formula & space group & observed & theory & result \\
\hline
NaGaTe2 & I4/mcm & - & r²SCAN+rVV10 & barycentre of the filled part of the Te 5p band referenced to the valence band edge E_v -2.05 eV \\
CuAl2O4 & I41/amd & CuAl2O4 (spinel, Fd-3m): density = 4.625 g/cm³ (X-ray density) & r²SCAN+U & calculated density 4.61 g/cm³; ΔE vs. competing phases 42 meV atom⁻¹ \\
Sr3SiP4 & Pnma & - & DFT (r2SCAN) & average on-site harmonic force constant for strontium 76 N/m; average on-site harmonic force constant for silicon 194 N/m; average on-site harmonic force constant for phosphorus 124 N/m \\
NbCo3Si4 & R3 & - & DFT (PBEsol) & V/N 12.1 Å³/atom \\